Simulation summary

Formula & System & Functional & Remark & Result \\
\hline
substitutional Mn on the Al, Ga or In site at the In0.5Al0.5P/In0.5Ga0.5P(001) heterointerface & 1.55×10¹⁴ cm⁻² & HSE06 hybrid DFT & - & E_rel (Ga site, In0.5Ga0.5P interior, main interface site = 0) -0.01 eV; energy difference ΔE when replacing Ga in the fourth In0.5Ga0.5P atomic layer, measured from the main interface site 0.00 eV; ΔE (substituting for Ga in In0.5Ga0.5P atomic layer 2, relative to the main interface site) 0.01 eV; E_rel (Al site, In0.5Al0.5P interior, main interface site = 0) 0.08 eV \\
W substituting for Ni at the NiSi(100)/Si(111) interface & 1.3×10¹⁴ cm⁻² & HSE06 hybrid DFT & the contact is strongly strained; an idealized interface; the same calculation in r2SCAN failed its lab check & energy difference ΔE when replacing Ni in the fourth NiSi atomic layer, measured from the main interface site 0.00 eV; E_rel (Ni site, NiSi interior, main interface site = 0) 0.84 eV \\
substitutional Se on Ge or Si sites at the Si0.5Ge0.5/Si(111) interface & 1.95×10¹⁴ cm⁻² & r2SCAN meta-GGA & the alloy is an ordered stand-in & energy on the substitutional site in the interior of Si relative to the main interface site -0.01 eV; E(Si site, 6th atomic layer of Si) − E(main interface site) -0.01 eV; substitutional impurity energy in the third atomic plane of silicon, referenced to the principal interface site 0.00 eV; relative energy when substituting for Si in the first Si atomic layer (main interface site = 0) 0.02 eV; E_rel (Si site, Si0.5Ge0.5 interior, main interface site = 0) 0.12 eV; E_rel (Ge site, Si0.5Ge0.5 interior, main interface site = 0) 0.02 eV \\
Al substituting for Si at the β-Si3N4/Si(111) interface & 1.95×10¹⁴ cm⁻² & r2SCAN meta-GGA & energies inside the insulator are largely the cost of charging the slab; an idealized interface; this method failed its lab check & energy on the substitutional site in the interior of Si relative to the main interface site 1.09 eV; E(Si site, 6th atomic layer of Si) − E(main interface site) 1.02 eV; substitutional impurity energy in the third atomic plane of silicon, referenced to the principal interface site 0.73 eV; relative energy when substituting for Si in the first Si atomic layer (main interface site = 0) 0.00 eV; site preference energy for Si substitution in the interface, measured from the main interface site 0.50 eV; substitutional impurity energy on the Si site in bulk β-Si3N4, relative to the main interface site 1.19 eV \\